{"compound": "NH4CsBr2", "space_group": "I41/amd, no. 141", "method": "r²SCAN", "V_zz at the Br nucleus [×10²¹ V/m²]": 4.24, "Br-site field-gradient asymmetry parameter": 0.73, "abs(C_Q) for Br [MHz]": 31.6, "highest Br NQR frequency [MHz]": 17.2}
{"compound": "K3Na4Si3BF22", "space_group": "Imm2, no. 44", "method": "r²SCAN", "V_zz at the B nucleus [×10²¹ V/m²]": -0.06, "B-site field-gradient asymmetry parameter": 0.13, "abs(C_Q) for B [MHz]": 0.059, "highest B NQR frequency [MHz]": 0.030}
{"compound": "KHgScF6", "space_group": "P-31c", "method": "r²SCAN", "V_zz at the K nucleus [×10²¹ V/m²]": 0.28, "K-site field-gradient asymmetry parameter": 0.00, "abs(C_Q) for K [MHz]": 0.415, "highest K NQR frequency [MHz]": 0.208, "V_zz at the Sc nucleus [×10²¹ V/m²]": 1.47, "Sc-site field-gradient asymmetry parameter": 0.00}
{"compound": "Pt2Ru3Ta2", "space_group": "C2/m, no. 12", "method": "r²SCAN", "V_zz at the Ta nucleus [×10²¹ V/m²]": 6.20, "abs(C_Q) for Ta [MHz]": 475, "highest Ta NQR frequency [MHz]": 96.6}
{"compound": "MgHfAs2", "space_group": "R-3m", "method": "r²SCAN", "V_zz at the Mg nucleus [×10²¹ V/m²]": 0.16, "Mg-site field-gradient asymmetry parameter": 0.00, "abs(C_Q) for Mg [MHz]": 0.773, "highest Mg NQR frequency [MHz]": 0.232, "V_zz at the Hf nucleus [×10²¹ V/m²]": -4.03, "Hf-site field-gradient asymmetry parameter": 0.00}
{"compound": "KPb2YBr8", "space_group": "P2/m", "method": "r2SCAN+rVV10", "V_zz at the K nucleus [×10²¹ V/m²]": 0.73, "K-site field-gradient asymmetry parameter": 0.51, "abs(C_Q) for K [MHz]": 1.07, "highest K NQR frequency [MHz]": 0.558, "V_zz at the Pb nucleus [×10²¹ V/m²]": -7.96, "Pb-site field-gradient asymmetry parameter": 0.48}
{"compound": "AlRu4Si3", "space_group": "I4/mmm, no. 139", "method": "r²SCAN", "V_zz at the Ru nucleus [×10²¹ V/m²]": -1.10, "Ru-site field-gradient asymmetry parameter": 0.51, "abs(C_Q) for Ru [MHz]": 12.3, "highest Ru NQR frequency [MHz]": 3.51, "V_zz at the Al nucleus [×10²¹ V/m²]": -0.13, "Al-site field-gradient asymmetry parameter": 0.00}
{"compound": "PtIr3Sr2As4", "space_group": "P-4m2, no. 115", "method": "r²SCAN", "V_zz at the Sr nucleus [×10²¹ V/m²]": 0.37, "Sr-site field-gradient asymmetry parameter": 0.71, "abs(C_Q) for Sr [MHz]": 2.74, "highest Sr NQR frequency [MHz]": 0.438}
{"compound": "Al3La4Si", "space_group": "Pmm2, no. 25", "method": "r²SCAN", "V_zz at the Si nucleus [×10²¹ V/m²]": 1.36, "Si-site field-gradient asymmetry parameter": 0.76}
{"compound": "PdFeAs6", "space_group": "C2/m, no. 12", "method": "r²SCAN", "V_zz at the Fe nucleus [×10²¹ V/m²]": -1.54, "Fe-site field-gradient asymmetry parameter": 0.84}
{"compound": "Mg2Cs3Cl7", "space_group": "I4/mmm, no. 139", "method": "r2SCAN+rVV10", "V_zz at the Mg nucleus [×10²¹ V/m²]": -0.41, "Mg-site field-gradient asymmetry parameter": 0.00, "abs(C_Q) for Mg [MHz]": 1.96, "highest Mg NQR frequency [MHz]": 0.589}
{"compound": "Pt9CoZr2", "space_group": "P4/mmm, no. 123", "method": "r²SCAN", "V_zz at the Zr nucleus [×10²¹ V/m²]": -0.14, "Zr-site field-gradient asymmetry parameter": 0.00, "abs(C_Q) for Zr [MHz]": 0.585, "highest Zr NQR frequency [MHz]": 0.176, "V_zz at the Co nucleus [×10²¹ V/m²]": -3.04, "Co-site field-gradient asymmetry parameter": 0.00}